First-principles data

Compound, Symmetry, Method, Cell volume V (24 atoms) [Å³]
lithium bismuth antimonide Li₉BiSb₂, Immm, DFT-PBEsol, 420.0